Simulation summary

Task: estimate the PET-MAD-S 1.6 (machine-learned potential) result for Mg3B2S6 (Pnnm).
Answer: unit-cell volume 405.5 Å³ and number of formula units Z 2

Q: What does r2SCAN+rVV10 give for GeC (germanium carbide) (R-3m)?
A: The unit-cell volume (hexagonal axes, 12 atoms) is 146.8 Å³.

Q: What does DFT-r2SCAN give for WTeSe (Pnma)?
A: The unit cell volume (12 atoms) is 298.8 Å³.

Task: estimate the DFT-HSE06 result for BaLaNi2P2 (barium lanthanum nickel phosphide) (P-3m1).
Answer: conventional cell volume 122.7 Å³, number of formula units Z 1 and volume per atom 20.45 Å³

Task: estimate the r2SCAN+rVV10 result for TlCd4AsSe4 (Imm2).
Answer: volume of the unit cell 576.8 Å³, number of atoms in the cell 20 and volume per atom 28.84 Å³

Task: estimate the r2SCAN+rVV10 result for PrAsS (Pnma).
Answer: unit cell volume (Z = 8) 554.9 Å³

Task: estimate the DFT-r2SCAN result for hexagonal tungsten monocarbide.
Answer: unit cell volume (2 atoms) 20.80 Å³

Q: What does PET-OMAD-S (machine-learned potential) give for Na6CdI8 (Fm-3m)?
A: The unit cell volume (Z = 4) is 2086 Å³ and the volume per atom is 34.77 Å³.

Task: estimate the DFT-r2SCAN result for MgZn2Te3 (magnesium zinc telluride) (Cm).
Answer: cell volume (Z = 4) 727.1 Å³ and volume per atom 30.30 Å³

Task: estimate the DFT-r2SCAN result for SrCuS2O6 (P2_1/m).
Answer: unit cell volume 621.6 Å³ and number of atoms in the cell 40

Q: What does DFT-r2SCAN give for In3AlN3As (P3m1)?
A: The unit-cell volume is 134.7 Å³ and the number of formula units Z is 1.

Task: estimate the DFT-r2SCAN result for La3O4F (R-3m).
Answer: unit cell volume (hexagonal axes) 398.2 Å³, number of formula units Z 3 and volume per atom 16.59 Å³

Q: What does DFT-r2SCAN give for KTlCdSnTe4 (I222)?
A: The unit cell volume is 550.3 Å³ and the number of formula units Z is 2.

Task: estimate the r2SCAN+rVV10 result for Mg2BiN (R-3m).
Answer: unit cell volume (hexagonal axes, Z = 3) 208.8 Å³ and volume per atom 17.40 Å³

Task: estimate the HSE03 result for KTlSe2 (potassium thallium selenide) (I4/mcm).
Answer: unit cell volume (16 atoms) 482.8 Å³

Task: estimate the MEAM (force field) result for CoPt (Pm-3m).
Answer: cell volume V 26.34 Å³, number of atoms in the cell 2 and volume per atom 13.17 Å³